At the DFT (r2SCAN) level, orthorhombic-I ZrO2 (space group Pbca) shows a formation energy from the elements of -3.74 eV/atom. When ZrO2 (phase not stated) is measured, the formation enthalpy is -1097.5 kJ/mol (298 K).
At the r2SCAN with HSE06 band edges level, Mg vacancy in Mg3Nb6O11 (space group P-3m1) (site 1a at 0 0 0, in the growth that favours it most) (remark: further charges may be stable) shows a defect formation enthalpy with the Fermi energy at midgap of 1.41 eV.
At the r2SCAN+U level, KPbCr2F9 (space group Pnma) shows a Cr 3d orbital occupancy per atom of 3.9, a band center ε_3d − E_VBM of occupied Cr states of -2.05 eV, a F 2p orbital occupancy per atom of 5.6 and a band center ε_2p − E_VBM of occupied F states of -3.60 eV.
At the SevenNet-0 (machine-learned potential) level, Ta2Mn3Co (space group R-3m) shows a C44 of 27.58 GPa, a Voigt-Reuss-Hill Poisson ratio ν_VRH of 0.409, a polycrystalline longitudinal sound velocity of 4.393 km s⁻¹, a transverse sound velocity v_t of the polycrystalline aggregate of 1.725 km s⁻¹ and a Debye temperature from elastic constants of 247.1 K.
According to hybrid DFT (HSE06), TlBaFe2Br8 (space group P1) has a highest Fe on-site moment magnitude within atom-centered spheres of 3.91 Bohr magnetons and a highest Br on-site moment magnitude within atom-centered spheres of 0.16 Bohr magnetons.
At the DFT (r2SCAN) level, Li2CaHfF8 (space group I-4) (remark: without LO-TO splitting) shows a maximum zone-center phonon frequency (no LO-TO splitting) of 532 cm-1.
According to DFT (r2SCAN), Eu2Mo4O15 (space group P-1) has a magnetization M of 0.57 Bohr magnetons per atom.
According to DFT (r2SCAN), Ni2Zn (space group P2/m) has a principal EFG component V_zz at the Zn site of 1.45 ×10²¹ V/m², an EFG asymmetry parameter η at the Zn site of 0.99, a magnitude of the Zn quadrupole coupling constant of 4.28 MHz and a Zn NQR frequency ν_NQR (highest line) of 1.13 MHz.
At the hybrid DFT (HSE06) level, S_F in BaSb2F12 (space group P-1) (2i site at (0.24, 0.4, 0.55)) (remark: further charges may be stable) shows a (0/-1) CTL above the VBM of 5.87 eV and a (0/-1) CTL below the CBM of 1.52 eV.
At the r2SCAN + SOC level, mobile electrons in BaLaCuSe3 (space group Cmcm) shows a Seebeck coefficient at 300 K and a carrier concentration of 1e+18 cm⁻³ of -444 μV K⁻¹, a Seebeck coefficient at 300 K and a carrier concentration of 1e+19 cm⁻³ of -250 μV K⁻¹, a Seebeck coefficient at 300 K and a carrier concentration of 1e+20 cm⁻³ of -90 μV K⁻¹ and a Seebeck coefficient at 300 K and a carrier concentration of 1e+21 cm⁻³ of -21 μV K⁻¹.
According to PBEsol+DMFT, HfTi2CrC4 (space group C2/m) has a largest paramagnetic-state d-shell local moment at long times of 1.063 Bohr magnetons, a maximum instantaneous local moment of a d shell of 2.152 Bohr magnetons and a quasiparticle mass enhancement of 1.860.
According to DFT (r2SCAN), FeCo3Ni8 (space group P-31m) has a 11 component of the elastic stiffness tensor in Voigt notation of 368 GPa, a 12 component of the elastic stiffness tensor in Voigt notation of 176 GPa, a 13 component of the elastic stiffness tensor in Voigt notation of 118 GPa, a 33 component of the elastic stiffness tensor in Voigt notation of 406 GPa, a 44 component of the elastic stiffness tensor in Voigt notation of 79.0 GPa and a 15 component of the elastic stiffness tensor in Voigt notation of -4.4 GPa.
According to DFT (r2SCAN), Nb5TcNi2B6 (space group Cm) has a r2SCAN square-wire resistivity ρ (w = 8 nm, T = 300 K, any SOC correction included) of 92.4 uOhm cm, a τ_Drude (300 K, r2SCAN, SOC-corrected where applicable) of 13.2 fs, a ρ_ph(77 K) from Ziman's formula (r2SCAN, with any SOC correction) of 6.66 uOhm cm, a r²SCAN intraband plasma frequency with spin-orbit coupling correction, if any of 2.29 eV, a temperature coefficient of the phonon-limited resistivity at 300 K of 0.425 % per K and a r2SCAN electrical resistivity anisotropy ratio (max/min, including any SOC correction) of 1.42.
At the r2SCAN+rVV10 level, Sr2ZnSbN (space group P21/m) (remark: without LO-TO splitting) shows a maximum zone-center phonon frequency (no LO-TO splitting) of 617 cm-1.
At the DFT (r2SCAN) level, CdCrO4 (space group C2/m) shows a Cd 4d orbital occupancy per atom of 9.9, a band center ε_4d − E_VBM of occupied Cd states of -6.09 eV, a Cr 3d orbital occupancy per atom of 3.9, a band center ε_3d − E_VBM of occupied Cr states of -3.61 eV, an O 2p orbital occupancy per atom of 4.8 and a band center ε_2p − E_VBM of occupied O states of -2.18 eV.
According to DFT (r2SCAN), CaNb2O6 (space group P-31m) has a modulus of rigidity (G) of 52.1 GPa, an E of 136 GPa, a Poisson's ratio σ of 0.30, a ρ of 4.48 g/cm³, an incompressibility K of 96.4 GPa and a universal anisotropy index A^U of 1.2. In the lab, CaNb2O6 (Pbcn) shows a density of 4.76 g/cm³ (from XRD lattice parameters).